DFT results

Al2BC in P3m1, no. 156 | r²SCAN | unit cell volume (Z = 1): 45.72 Å³
CaMg5Zn2 intermetallic in Immm, no. 71 | r²SCAN | unit cell volume: 355.2 Å³ | number of formula units Z: 2
Sc6AgTeSe in P-62m, no. 189 | r²SCAN | unit cell volume: 389.2 Å³ | number of formula units Z: 2 | volume per atom: 21.62 Å³
BaAl2SnO6 (barium aluminum tin oxide) in R32, no. 155 | rigid-ion Morse (force field) | unit cell volume (hexagonal axes, 30 atoms): 331.8 Å³ | volume per atom: 11.06 Å³
InGa4P3As2 in R3m, no. 160 | GGA-PBEsol | unit cell volume (hexagonal axes): 664.0 Å³ | number of atoms in the cell: 30
AgAu5Ga2 intermetallic in I4/mmm, no. 139 | r²SCAN | unit cell volume (16 atoms): 275.4 Å³ | volume per atom: 17.22 Å³
YMn2As2 (yttrium manganese arsenide) in I4/mmm, no. 139 | r²SCAN | unit cell volume: 190.3 Å³ | number of atoms in the cell: 10 | volume per atom: 19.03 Å³
LiIrF6 (lithium iridium fluoride) in R-3, no. 148 | GGA-PBE | unit cell volume (hexagonal axes, Z = 3): 338.6 Å³ | volume per atom: 14.11 Å³